Simulation summary

MnGe₂O₆ in Pnnm, no. 58, temperature: 300, grain: 20; Boltzmann equation in r²SCAN; average phonon linewidth-to-frequency ratio at 300 K from the Boltzmann transport equation with r2SCAN 0.83 %; ratio of coherence conductivity κc to total lattice thermal conductivity κL at 300 K (BTE with the r2SCAN functional) 1.82 %
Zr₂Ru₄SnGe in P4/mmm, no. 123, temperature: 300; Boltzmann equation in r²SCAN+rVV10; average phonon linewidth-to-frequency ratio at 300 K from the Boltzmann transport equation with r2SCAN 0.30 %; ratio of coherence conductivity κc to total lattice thermal conductivity κL at 300 K (BTE with the r2SCAN functional) 1.22 %